First-principles data

formula & symmetry & functional & result \\
\hline
Sn₂Y₂Sr₂S & I4/mmm, tetragonal & r2SCAN & Fermi-level DOS projected onto Sr 4d orbitals (per eV per Sr atom) 0.059; Fermi-level DOS projected onto Y 4d orbitals (per eV per Y atom) 0.17; Fermi-level DOS projected onto Sn 5s orbitals (per eV per Sn atom) 0.012; Fermi-level DOS projected onto Sn 5p orbitals (per eV per Sn atom) 0.32; Fermi-level DOS projected onto S 3p orbitals (per eV per S atom) 0.042 \\
CuZn3 & Cmcm & r2SCAN & Fermi-level DOS projected onto Cu 3d orbitals (per eV per Cu atom) 0.063; Fermi-level DOS projected onto Zn 3d orbitals (per eV per Zn atom) 0.005 \\
Sr8AlRh3O16 & I-42m & r2SCAN & Fermi-level DOS projected onto Sr 4d orbitals (per eV per Sr atom) 0.046; Fermi-level DOS projected onto Al 3p orbitals (per eV per Al atom) 0.009; Fermi-level DOS projected onto Rh 4d orbitals (per eV per Rh atom) 1.78; Fermi-level DOS projected onto O 2p orbitals (per eV per O atom) 0.29 \\
ZnPtCa₂ & P4/mmm, tetragonal & r2SCAN & Fermi-level DOS projected onto Ca 3d orbitals (per eV per Ca atom) 0.48; Fermi-level DOS projected onto Pt 5d orbitals (per eV per Pt atom) 0.090; Fermi-level DOS projected onto Zn 3d orbitals (per eV per Zn atom) 0.005 \\
YPt2B & P6222 & r2SCAN & Fermi-level DOS projected onto Y 4d orbitals (per eV per Y atom) 0.41; Fermi-level DOS projected onto Pt 5d orbitals (per eV per Pt atom) 0.072; Fermi-level DOS projected onto B 2p orbitals (per eV per B atom) 0.11 \\
Pt₂RuSc₃ & P3̄m1, trigonal & r2SCAN & Fermi-level DOS projected onto Sc 3d orbitals (per eV per Sc atom) 0.39; Fermi-level DOS projected onto Ru 4d orbitals (per eV per Ru atom) 0.76; Fermi-level DOS projected onto Pt 5d orbitals (per eV per Pt atom) 0.42 \\
SnNi₂Te₂ & P6₃/mmc, hexagonal & r2SCAN+rVV10 & Fermi-level DOS projected onto Ni 3d orbitals (per eV per Ni atom) 0.65; Fermi-level DOS projected onto Sn 5s orbitals (per eV per Sn atom) 0.046; Fermi-level DOS projected onto Sn 5p orbitals (per eV per Sn atom) 0.16; Fermi-level DOS projected onto Te 5s orbitals (per eV per Te atom) 0.017; Fermi-level DOS projected onto Te 5p orbitals (per eV per Te atom) 0.69 \\
NbNaB₄ & P6/mmm, hexagonal & r2SCAN & Fermi-level DOS projected onto Nb 4d orbitals (per eV per Nb atom) 0.16; Fermi-level DOS projected onto B 2p orbitals (per eV per B atom) 0.048 \\
VIr2Zn2 & Cmmm & r2SCAN & Fermi-level DOS projected onto V 3d orbitals (per eV per V atom) 1.03; Fermi-level DOS projected onto Ir 5d orbitals (per eV per Ir atom) 0.40; Fermi-level DOS projected onto Zn 3d orbitals (per eV per Zn atom) 0.008 \\
TiTaFeRu & F-43m & r2SCAN & Fermi-level DOS projected onto Ti 3d orbitals (per eV per Ti atom) 0.50; Fermi-level DOS projected onto Ta 5d orbitals (per eV per Ta atom) 0.40; Fermi-level DOS projected onto Fe 3d orbitals (per eV per Fe atom) 0.39; Fermi-level DOS projected onto Ru 4d orbitals (per eV per Ru atom) 0.18 \\
PbTlK₂Cl₆ & P2₁/c, monoclinic & r2SCAN+rVV10 & Fermi-level DOS projected onto Tl 6s orbitals (per eV per Tl atom) 0.73; Fermi-level DOS projected onto Tl 6p orbitals (per eV per Tl atom) 0.006; Fermi-level DOS projected onto Pb 6s orbitals (per eV per Pb atom) 0.042; Fermi-level DOS projected onto Pb 6p orbitals (per eV per Pb atom) 0.073; Fermi-level DOS projected onto Cl 3p orbitals (per eV per Cl atom) 0.15 \\
AgPtPd₆ & Fm3̄m, cubic & r2SCAN & Fermi-level DOS projected onto Pd 4d orbitals (per eV per Pd atom) 1.39; Fermi-level DOS projected onto Pt 5d orbitals (per eV per Pt atom) 1.79; Fermi-level DOS projected onto Ag 4d orbitals (per eV per Ag atom) 0.15 \\
CaGeP & P4/nmm, tetragonal & r2SCAN & Fermi-level DOS projected onto Ca 3d orbitals (per eV per Ca atom) 0.10; Fermi-level DOS projected onto Ge 4s orbitals (per eV per Ge atom) 0.042; Fermi-level DOS projected onto Ge 4p orbitals (per eV per Ge atom) 0.32; Fermi-level DOS projected onto P 3p orbitals (per eV per P atom) 0.26 \\
Y₅La₃S₈ & R3̄m, rhombohedral & r2SCAN & Fermi-level DOS projected onto La 5d orbitals (per eV per La atom) 0.79; Fermi-level DOS projected onto La 4f orbitals (per eV per La atom) 0.22; Fermi-level DOS projected onto Y 4d orbitals (per eV per Y atom) 0.69; Fermi-level DOS projected onto S 3p orbitals (per eV per S atom) 0.073 \\
K2TlCu2Cl6 & C2/m & r2SCAN+U+rVV10 & Fermi-level DOS projected onto Tl 6s orbitals (per eV per Tl atom) 0.069; Fermi-level DOS projected onto Tl 6p orbitals (per eV per Tl atom) 0.018; Fermi-level DOS projected onto Cu 3d orbitals (per eV per Cu atom) 1.51; Fermi-level DOS projected onto Cl 3p orbitals (per eV per Cl atom) 0.37 \\
ThCr2Si2-type Ir₂HoSi₂ & - & r2SCAN & Fermi-level DOS projected onto Ho 5d orbitals (per eV per Ho atom) 0.55; Fermi-level DOS projected onto Ir 5d orbitals (per eV per Ir atom) 0.30; Fermi-level DOS projected onto Si 3p orbitals (per eV per Si atom) 0.19 \\
PdHf₆Sb₂ & P6̄2m, hexagonal & r2SCAN & Fermi-level DOS projected onto Hf 5d orbitals (per eV per Hf atom) 0.66; Fermi-level DOS projected onto Pd 4d orbitals (per eV per Pd atom) 0.15; Fermi-level DOS projected onto Sb 5s orbitals (per eV per Sb atom) 0.006; Fermi-level DOS projected onto Sb 5p orbitals (per eV per Sb atom) 0.052 \\
InPd₃La₂Ge₄ & P4̄m2, tetragonal & r2SCAN & Fermi-level DOS projected onto Ge 4p orbitals (per eV per Ge atom) 0.31 \\
BaAg3Sb2 & C2/m & r2SCAN+rVV10 & Fermi-level DOS projected onto Ba 5d orbitals (per eV per Ba atom) 0.19; Fermi-level DOS projected onto Ag 4d orbitals (per eV per Ag atom) 0.048; Fermi-level DOS projected onto Sb 5s orbitals (per eV per Sb atom) 0.025; Fermi-level DOS projected onto Sb 5p orbitals (per eV per Sb atom) 0.37 \\
PuLiCs₂At₆ & Fm3̄m, cubic & r2SCAN+rVV10 & Fermi-level DOS projected onto Pu 6d orbitals (per eV per Pu atom) 0.014; Fermi-level DOS projected onto Pu 5f orbitals (per eV per Pu atom) 9.20; Fermi-level DOS projected onto At 6p orbitals (per eV per At atom) 0.15 \\
HfTi2C & Cmmm & r2SCAN & Fermi-level DOS projected onto Hf 5d orbitals (per eV per Hf atom) 0.60; Fermi-level DOS projected onto Ti 3d orbitals (per eV per Ti atom) 0.98; Fermi-level DOS projected onto C 2p orbitals (per eV per C atom) 0.11 \\
Pu₃CuLi₄S₈ & R3̄m, rhombohedral & r2SCAN & Fermi-level DOS projected onto Cu 3d orbitals (per eV per Cu atom) 1.23; Fermi-level DOS projected onto Pu 6d orbitals (per eV per Pu atom) 0.074; Fermi-level DOS projected onto Pu 5f orbitals (per eV per Pu atom) 2.18; Fermi-level DOS projected onto S 3p orbitals (per eV per S atom) 0.18 \\
La3Mg3Ir2Au & P-62m & r2SCAN & Fermi-level DOS projected onto La 5d orbitals (per eV per La atom) 1.03; Fermi-level DOS projected onto La 4f orbitals (per eV per La atom) 0.11; Fermi-level DOS projected onto Ir 5d orbitals (per eV per Ir atom) 0.31; Fermi-level DOS projected onto Au 5d orbitals (per eV per Au atom) 0.066 \\
barium titanium selenide (BaTiSe₃) & P6₃/mmc, hexagonal & r2SCAN+rVV10 & Fermi-level DOS projected onto Ba 5d orbitals (per eV per Ba atom) 0.026; Fermi-level DOS projected onto Ti 3d orbitals (per eV per Ti atom) 0.32; Fermi-level DOS projected onto Se 4p orbitals (per eV per Se atom) 0.25 \\